Simulation summary

According to r²SCAN+rVV10, SnGe2As3 (No. 12) (for T = 300 K) has a lattice thermal conductivity of 11 W/m·K, a lattice thermal conductivity κl in the absence of isotopic disorder of 11 W/m·K, a lattice thermal conductivity including grain-boundary scattering (100 nm grains) of 5.2 W/m·K, a lattice component of thermal diffusivity of 6.9 mm²/s, a volumetric heat capacity at constant volume of 1.55 MJ/(m³ K) and a specific-heat-weighted anharmonic phonon linewidth in percent of frequency of 0.49.
According to r2SCAN, Hf3Pd4Bi2Sb2 (No. 121) (for T = 600 K) has a lattice thermal conductivity along the a axis of 3.0 W/m·K, a phonon thermal conductivity along b of 3.0 W/m·K and a lattice thermal conductivity along the c axis of 2.8 W/m·K.